| Crystal | Symmetry | Case | Functional | Result | measured |
|---|---|---|---|---|---|
| tetragonal Nb4Ta | I4/m, No. 87 | - | r2SCAN | shortest Nb–Nb distance 2.83 Å; shortest Ta–Nb distance 2.88 Å | - |
| monoclinic AuLa2PdPt | P21/m, No. 11 | - | r2SCAN | E_form -0.9 eV/atom | - |
| 8H-SZn (10-10) | - | Zn2S2-terminated, with Zn3S3 beneath, from the bulk band edges | r2SCAN | VBM depth below vacuum 6.5 eV | SZn (phase not stated): surface ionisation energy 7.5 eV |
| triclinic BaCr2FeO8 | P-1, No. 2 | - | r2SCAN+U | electric field gradient Vzz at Ba -12.5 ×10²¹ V/m²; EFG asymmetry parameter η at the Ba site 0.06; unsigned quadrupole coupling constant (QCC) of Ba 71.3 MHz; frequency of the uppermost Ba NQR line 35.7 MHz; electric field gradient Vzz at Fe 17.4 ×10²¹ V/m²; EFG asymmetry parameter η at the Fe site 0.13 | - |